Computed values

[r²SCAN] FeNiP in P4/nmm: average QTAIM charge of Fe = 0.65 e, average QTAIM charge of Ni = 0.07 e, average QTAIM charge of P = -0.73 e
[r²SCAN] Cu2ZrLa in P4/mmm: average QTAIM charge of La = 1.05 e, average QTAIM charge of Zr = 1.35 e, average QTAIM charge of Cu = -1.20 e
[r²SCAN+rVV10] C14H12CoN4O5 in C2/m: average QTAIM charge of Co = 1.44 e, average QTAIM charge of C = 0.33 e, average QTAIM charge of O = -1.26 e, average QTAIM charge of N = -0.51 e, average QTAIM charge of H = 0.19 e
[r²SCAN] Sc2MgPd3 in P-3m1: average QTAIM charge of Sc = 1.61 e, average QTAIM charge of Mg = 1.56 e, average QTAIM charge of Pd = -1.59 e
[r²SCAN+rVV10] C8H24FeGe4N2S10 in I-4: average QTAIM charge of N = -1.08 e, average QTAIM charge of H = 0.08 e, average QTAIM charge of Fe = 1.11 e, average QTAIM charge of Ge = 1.40 e, average QTAIM charge of C = 0.23 e, average QTAIM charge of S = -0.83 e
[r²SCAN] defect chalcopyrite Ga2HgS4: average QTAIM charge of Hg = 0.61 e, average QTAIM charge of Ga = 1.32 e, average QTAIM charge of S = -0.81 e
[r²SCAN] Au2Ag in Immm: average QTAIM charge of Ag = 0.26 e, average QTAIM charge of Au = -0.13 e
[r²SCAN] AlGa2La5 in I4/mcm: average QTAIM charge of La = 0.98 e, average QTAIM charge of Ga = -1.52 e, average QTAIM charge of Al = -1.84 e
[r²SCAN] Y2O3 in R-3c: average QTAIM charge of Y = 2.21 e, average QTAIM charge of O = -1.47 e
[r²SCAN] ZnPd3Sr2Sb4 in P-4m2: average QTAIM charge of Sr = 1.44 e, average QTAIM charge of Pd = -0.70 e, average QTAIM charge of Zn = 0.25 e, average QTAIM charge of Sb = -0.25 e
[r²SCAN+rVV10] CuY8As3Te4 in R-3m: average QTAIM charge of Y = 1.71 e, average QTAIM charge of Cu = -2.02 e, average QTAIM charge of As = -1.97 e, average QTAIM charge of Te = -1.44 e
[r²SCAN] Ba5MnN5 in C2/m: average QTAIM charge of Ba = 1.24 e, average QTAIM charge of Mn = 1.54 e, average QTAIM charge of N = -1.51 e
[r²SCAN] Ir5NiSc6 in Cmmm: average QTAIM charge of Sc = 1.61 e, average QTAIM charge of Ni = -0.91 e, average QTAIM charge of Ir = -1.75 e
[r²SCAN] Pd4SrSbAs2 in P4/mmm: average QTAIM charge of Sr = 1.43 e, average QTAIM charge of Pd = -0.30 e, average QTAIM charge of Sb = 0.50 e, average QTAIM charge of As = -0.36 e
[r²SCAN+rVV10] C5H3N3OS in C2/c: average QTAIM charge of C = 0.19 e, average QTAIM charge of H = 0.12 e, average QTAIM charge of O = -1.21 e, average QTAIM charge of N = -0.14 e, average QTAIM charge of S = 0.33 e
[r²SCAN] PtPd2Ge in Fmmm: average QTAIM charge of Pd = -0.11 e, average QTAIM charge of Pt = -0.46 e, average QTAIM charge of Ge = 0.68 e